DFT results

a juangodoyite Na2Cu(CO3)2(001) slab (P2_1/c) (NaO termination above CO) was studied in r2SCAN meta-GGA, where its surface energy equals 0.43 J m-2.
The (211) surface of Pt8In (I4/mmm) was studied in r2SCAN meta-GGA, where its surface energy equals 1.75 J m-2.
The (10-11) surface of CaCoOTe (P63mc) was studied in r2SCAN+U (remark: may be polar), where its surface energy equals 0.56 J m-2.
The (011) surface of Sr2Pd2Al (Immm) was studied in r2SCAN meta-GGA, where its surface energy equals 0.70 J m-2.
Within r2SCAN meta-GGA, a Cd3Te2S(22-1) slab (Cc) is found to have a surface energy of 0.40 J m-2.
a RbTlS(110) slab (C2/m) (16.8 Å film) was studied in DFT (PBEsol), where its surface energy equals 0.20 J m-2.
The (101) surface of Cs2CdSnTe4 (I-4) was studied in r2SCAN meta-GGA, where its surface energy equals 0.20 J m-2.
Within r2SCAN meta-GGA, a Ge2BAs(101) slab (I-42d) is found to have a surface energy of 1.32 J m-2.
The (110) surface of NaAg3Th2O6 (C2/m) was studied in r2SCAN meta-GGA, where its surface energy equals 0.73 J m-2.
a LaSiAs3(120) slab (Pna2_1) was studied in r2SCAN meta-GGA, where its surface energy equals 0.64 J m-2.
Within MACE-MPA-0 (machine-learned potential), a SrCu3Ge2(100) slab (C2/m) (7.1 Å film) is found to have a surface energy of 0.87 J m-2.
Within r2SCAN+rVV10, the (150) surface plane of stannous sulfide (SnS) (Cmc2_1) (S termination above Sn and S) is found to have a surface energy of 0.47 J m-2.
Within r2SCAN+rVV10, a CdBeTe2(100) slab (Pna2_1) is found to have a surface energy of 0.41 J m-2.
Within r2SCAN+rVV10, the (013) surface of Cs6AuCd (Amm2) is found to have a surface energy of 0.13 J m-2.
The (001) surface plane of lithium manganese(III,IV) oxide (LiMn2O4) (C2/m) (half a layer of Mn termination above Li) was studied in r2SCAN+U, where its surface energy equals 1.17 J m-2.
a La9In4(321) slab (I4/m) was studied in r2SCAN meta-GGA, where its surface energy equals 0.78 J m-2.